Computed values

Compound, Symmetry, Case, Method, Remark, net spin moment [μ_B/atom]
NaV3O5(PO4)2, Pna21, -, r2SCAN+U, -, 0.0
Co7Pd, P-6m2, -, r²SCAN, -, 1.6
tetragonal Co₈Ga, "I4/mmm, No. 139", "(001)-oriented surface, 3.5 Å film", r²SCAN, -, 1.7
tetragonal ErCu₄P₂, "P4₂/mnm, No. 136", -, r²SCAN, 4f moments left out, 0.0
orthorhombic KFeO₂ (potassium ferrite), "Pbca, No. 61", -, HSEsol, in its own antiferromagnetic order, 0.0
Eu3Rh, Pnma, -, r²SCAN, -, 5.5
monoclinic K₃CeAs₂S₈, "P2₁/c, No. 14", -, HSE, -, 0.1
tetragonal FeIr₆Cu, "P4/mmm, No. 123", -2.4% uniaxial strain along [110], GGA-PBEsol, -, 0.3
tetragonal Ti₄Mn₅Al, "P4/mmm, No. 123", -, r²SCAN, -, 0.7
tetragonal CsLi₃Mg₃Bi₂Se₂, "I-4m2, No. 119", -, r2SCAN+rVV10, -, 0.0
tetragonal Rh₆PdPt₂, "P4₂/mnm, No. 136", -, r²SCAN, -, 0.1
monoclinic ordered Sr₀.₅Ca₀.₅AgBi, "P2₁/m, No. 11", -, r2SCAN+rVV10, -, 0.0
triclinic C₂₀H₃₂Cl₂MnN₄O₁₂, "P-1, No. 2", -, r2SCAN+rVV10, -, 0.1
hexagonal Ce₇Ir₃, "P6₃mc, No. 186", -, r²SCAN, -, 0.2
Y2ZnMnO6, P21/c, -, r2SCAN+U, -, 0.3
triclinic Co₂Ni₁₃, "P-1, No. 2", -, r²SCAN, -, 0.9
tetragonal ordered Zr₀.₅Ti₂.₅Mn₂, "P4/mmm, No. 123", -, r²SCAN, -, 0.2
MnNi5Zn6, Immm, -, HISS, -, 0.3
half-Heusler TiPtSn, -, -, r2SCAN+rVV10, -, 0.0
monoclinic Na₂CoCl₆, "P2₁/c, No. 14", -, r2SCAN+U, -, 0.1
tetragonal MnCo₅Ga₄, "P4/mmm, No. 123", -, r²SCAN, doubtful: the cell isn't fully relaxed, 0.5
rhombohedral TiZrVSe₆, "R3, No. 146", -, r²SCAN, -, 0.1
rhombohedral MgMn₃I₈, "R-3m, No. 166", -, r2SCAN+U+rVV10, -, 0.0
half-Heusler ErNiSb, "F-43m, No. 216", -, HSE, -, 1.0